DFT results

Mg14CuBi in P-6m2, no. 187 by r²SCAN -> shortest Mg–Cu bond length 3.01 Å, shortest Mg–Mg bond length 3.03 Å, shortest Mg–Bi bond length 3.15 Å